VTi₂B₂C₂ in R3m, (101̄7) surface plane by PET-MAD, on a structure that it relaxed and DFT didn't → MLIP adsorption energy E_ads of Cl at the MLIP-relaxed geometry -2.07 eV, ΔE_ads of OH (ML potential for both geometry optimisation and energy) -1.84 eV, chlorine adsorption energy minus OH adsorption energy, relaxed and evaluated with a machine-learning interatomic potential -0.23 eV